First-principles data

| formula | space group | functional | remark | result |
|---|---|---|---|---|
| LaInTe2 | Amm2 | HSE06 with spin–orbit coupling | - | thermopower S (undoped, c direction, 300 K) 36 μV/K; thermopower S (undoped, c direction, 600 K) 34 μV/K; thermopower S (undoped, c direction, 900 K) 30 μV/K |
| SrB6 | Pm-3m | HSE06 with spin–orbit coupling | - | S (undoped, 300 K) -33 μV/K; S (undoped, 600 K) -18 μV/K; S (undoped, 900 K) -18 μV/K |
| YPSe4 | P-1 | r2SCAN with spin–orbit coupling | - | Seebeck coefficient along the most conductive principal axis at 900 K without doping -264 μV/K; thermopower S at 900 K (undoped, direction of second-highest electrical conductivity) -711 μV/K; 900 K undoped thermopower along the axis of third-highest σ 219 μV/K |
| CaRh2Ge2 | I4/mmm | r2SCAN with spin–orbit coupling | The undoped crystal's own electrons and holes change the coefficient by 10 μV/K or more up to 10²¹ per cm³ at 300 K, up to 10²¹ at 600 K and up to 10²¹ at 900 K, and the second set's often at heavier doping and lower temperature too. Those values hang on the overlap, and on giving electrons and holes the same relaxation time. HSE06 gives these bands no gap | thermoelectric power of the undoped crystal parallel to the a axis at room temperature -2 μV/K; thermoelectric power of the undoped crystal parallel to the a axis at 600 K -3 μV/K; thermoelectric power of the undoped crystal parallel to the a axis at 900 K -3 μV/K; thermopower S (undoped, c direction, 300 K) 2 μV/K; thermopower S (undoped, c direction, 600 K) 4 μV/K; thermopower S (undoped, c direction, 900 K) 6 μV/K |
| Ba3Ge2N2 | P2_1/m | HSE06 with spin–orbit coupling | - | 300 K undoped thermopower along the axis of third-highest σ -7 μV/K; 600 K undoped thermopower along the axis of third-highest σ -13 μV/K; 900 K undoped thermopower along the axis of third-highest σ -17 μV/K |
| Al2SiO | I-42d | HSE06 with spin–orbit coupling | - | thermoelectric power of the undoped crystal parallel to the a axis at room temperature 30 μV/K; thermoelectric power of the undoped crystal parallel to the a axis at 600 K 32 μV/K; thermoelectric power of the undoped crystal parallel to the a axis at 900 K 31 μV/K; thermopower S (undoped, c direction, 300 K) -1 μV/K; thermopower S (undoped, c direction, 600 K) -10 μV/K; thermopower S (undoped, c direction, 900 K) -13 μV/K |
| SrBiS2F | P4/nmm | r2SCAN with spin–orbit coupling | The undoped crystal's own electrons and holes change the coefficient by 10 μV/K or more up to 10¹⁸ per cm³ at 600 K and up to 10¹⁹ at 900 K, and the second set's often at heavier doping and lower temperature too. Those values, of which some even have their sign reversed, hang on the gap, and on giving electrons and holes the same relaxation time. r2SCAN usually makes a gap too narrow. HSE06 gives these bands a gap of 0.70 eV | thermoelectric power of the undoped crystal parallel to the a axis at room temperature -218 μV/K; thermoelectric power of the undoped crystal parallel to the a axis at 600 K -140 μV/K; thermoelectric power of the undoped crystal parallel to the a axis at 900 K -120 μV/K; thermopower S (undoped, c direction, 900 K) 310 μV/K |
| K4P3 | Cmcm | r2SCAN with spin–orbit coupling | The undoped crystal's own electrons and holes change the coefficient by 10 μV/K or more up to 10²¹ per cm³ at 300 K, up to 10²¹ at 600 K and up to 10²¹ at 900 K, and the second set's often at heavier doping and lower temperature too. Those values, of which some even have their sign reversed, hang on the overlap, and on giving electrons and holes the same relaxation time. r2SCAN can close a real gap. HSE06 gives these bands no gap | thermopower S (undoped, c direction, 300 K) 51 μV/K; thermopower S (undoped, c direction, 600 K) 88 μV/K; thermopower S (undoped, c direction, 900 K) 96 μV/K |